| formula | symmetry | method | result |
|---|---|---|---|
| CsRbCdFeH6 | P3m1 | PET-OMat-S (machine-learned potential) | unit cell volume 171.6 Å³; number of formula units Z 1 |
| orthorhombic GeMoN2F4 | Amm2, #38 | PET-MAD-S 1.6+D3(BJ) (machine-learned potential) | cell volume V 236.8 Å³; number of atoms in the cell 16 |
| CuO | Fm-3m | r2SCAN meta-GGA | cell volume V 73.68 Å³; number of formula units Z 4 |
| triclinic B3NO6 | P1, #1 | r2SCAN meta-GGA | conventional cell volume (Z = 2) 270.6 Å³ |
| Li2HCl | R-3m | DFT (PBEsol) | unit cell volume (hexagonal axes) 153.9 Å³; number of formula units Z 3 |
| CsCl-type CuPd | - | PW91 | conventional cell volume (Z = 1) 27.51 Å³ |
| tetragonal BaCaSb | P4/nmm, #129 | r²SCAN+rVV10 | cell volume (6 atoms) 221.3 Å³; volume per atom 36.89 Å³ |
| hexagonal WMoP2Cl2 | P-6m2, #187 | rev-vdW-DF2 | volume of the conventional unit cell 104.0 Å³; number of formula units Z 1; volume per atom 17.33 Å³ |
| orthorhombic arsenic trisulfide | Cmc21, #36 | r²SCAN+rVV10 | conventional cell volume 501.0 Å³; number of formula units Z 4 |
| trigonal Ga3Al3N2As4 | P3m1, #156 | N12 | volume of the conventional unit cell 220.7 Å³; number of formula units Z 1 |
| Mg2Sn2AsP3 | C2 | r2SCAN meta-GGA | unit-cell volume (16 atoms) 410.2 Å³; volume per atom 25.64 Å³ |
| monoclinic Sn6SSe3Te2 | C2/m, #12 | r2SCAN meta-GGA | cell volume (24 atoms) 683.8 Å³ |
| tetragonal NiPdCu2 | P4/mmm, #123 | DFT (PBEsol) | cell volume 47.76 Å³; number of atoms in the cell 4 |
| orthorhombic Na5VO4(SO4) | Pmn21, #31 | r2SCAN meta-GGA | conventional cell volume 458.7 Å³; number of formula units Z 2 |
| hexagonal Ba2Ag2PBi | P-6m2, #187 | DFT (PBEsol) | unit cell volume (Z = 1) 171.9 Å³; volume per atom 28.65 Å³ |
| Mn2FeTaO6 | R3 | r2SCAN meta-GGA | volume of the conventional unit cell (hexagonal axes, 30 atoms) 332.7 Å³ |
| rhombohedral Pt3Ga2 | R-3c, #167 | DFT (PBEsol) | unit cell volume (hexagonal axes, 30 atoms) 462.6 Å³ |
| Sn2Ge3S2Te3 | Cm | DFT (PBEsol) | unit cell volume 502.3 Å³; number of atoms in the cell 20 |
| Tl2Mn(H2P2O7)2(O2) | C2/m | r²SCAN+U | volume of the conventional unit cell 717.7 Å³; number of atoms in the cell 54 |
| orthorhombic CaW2O6 | Pnma, #62 | HSE06 hybrid DFT | unit cell volume (36 atoms) 460.8 Å³; volume per atom 12.80 Å³ |
| rhombohedral Hf4GeSe9 | R-3m, #166 | r²SCAN+rVV10 | cell volume V (hexagonal axes, Z = 6) 2160 Å³ |
| Ag2RuF6 | C2/m | r2SCAN meta-GGA | cell volume V 264.8 Å³; number of atoms in the cell 18 |
| half-Heusler YNiBi | - | optB88-vdW | cell volume (12 atoms) 271.9 Å³ |
| tetragonal SrScSb | P4/nmm, #129 | r2SCAN meta-GGA | cell volume (6 atoms) 180.8 Å³; volume per atom 30.13 Å³ |
| monoclinic Hf2PS2Cl | Pm, #6 | SevenNet-l3i5+D3(BJ) (machine-learned potential) | cell volume 132.2 Å³; number of atoms in the cell 6 |
| trigonal In2GaAs2Sb | P3m1, #156 | WC | unit cell volume (6 atoms) 173.2 Å³ |
| rhombohedral AgSiSb | R3m, #160 | r2SCAN meta-GGA | unit-cell volume (hexagonal axes, Z = 3) 256.3 Å³ |
| tetragonal ZrTiMnPd | P4mm, #99 | SevenNet-l3i5 (machine-learned potential) | cell volume V 65.48 Å³; number of formula units Z 1 |
| trigonal WMoSe3Te | P3m1, #156 | r²SCAN+D3(BJ) | volume of the unit cell 259.7 Å³; number of formula units Z 2 |
| CsNi3Sc12Ge3Te12 | P-62m | r2SCAN meta-GGA | unit cell volume (31 atoms) 873.0 Å³ |
| double perovskite cesium silver indium bromide | Fm-3m, #225 | PET-OMat-S (machine-learned potential) | unit-cell volume 1410 Å³; number of formula units Z 4 |
| monoclinic CuCdAlS3 | Cm, #8 | r2SCAN meta-GGA | unit cell volume 245.6 Å³; number of atoms in the cell 12 |